At the r2SCAN level, ScWCu2C (C2/m, #12) shows a unit-cell volume (160 atoms) of 2101 Å³.

According to r²SCAN+rVV10, AgSnF7 (P-1) has a unit-cell volume of 122.7 Å³ and a number of formula units Z of 1.

According to r²SCAN+U, CoVO3F (P2_1/m, #11) has a conventional cell volume (Z = 2) of 146.9 Å³.

According to PET-OMAD-S (machine-learned potential), BeHg2Cd2S5 (Imm2, #44) has a unit cell volume of 449.4 Å³ and a number of formula units Z of 2.

At the PBEsol level, SnGe (F-43m) shows a cell volume V of 228.1 Å³ and a number of atoms in the cell of 8.

At the r2SCAN level, Na4SrSI4 (P4/nmm) shows a volume of the conventional unit cell of 640.0 Å³ and a number of atoms in the cell of 20.

According to SevenNet-l3i5 (machine-learned potential), In2MnTi2S6 (C2/m, #12) has a volume of the unit cell (22 atoms) of 479.7 Å³ and a volume per atom of 21.81 Å³.

According to r2SCAN, CdHf2Zr2N3 (P6_3/mmc, #194) has a volume of the unit cell of 230.4 Å³, a number of formula units Z of 2 and a volume per atom of 14.40 Å³.

At the HISS level, NiAuSn4 (P4/mmm, #123) shows a cell volume V (6 atoms) of 133.7 Å³.

According to r2SCAN, CsScMo2O8 (cesium scandium molybdate) (P-3m1, #164) has a cell volume (Z = 1) of 238.6 Å³.

At the r2SCAN level, hcp calcium shows a volume of the unit cell of 87.09 Å³, a number of atoms in the cell of 2 and a volume per atom of 43.55 Å³.

According to r2SCAN, Zr3Ru3Ir3AlIn2 (Imm2, #44) has a conventional cell volume of 394.1 Å³ and a number of atoms in the cell of 24.

According to r²SCAN+U, Co3SnO6 (R3, #146) has a unit cell volume (hexagonal axes, Z = 3) of 307.8 Å³ and a volume per atom of 10.26 Å³.

According to PET-MAD-S 1.6+D3(BJ) (machine-learned potential), LiIO3 (lithium iodate) (P6_3, #173) has a unit cell volume (Z = 2) of 128.0 Å³ and a volume per atom of 12.80 Å³.

According to PBEsol, ZnSnN2 (zinc tin nitride) (P-6m2, #187) has a unit cell volume (4 atoms) of 51.21 Å³.

According to r²SCAN+rVV10, Cs5Bi2At (I4/mcm) has a cell volume (32 atoms) of 1684 Å³ and a volume per atom of 52.64 Å³.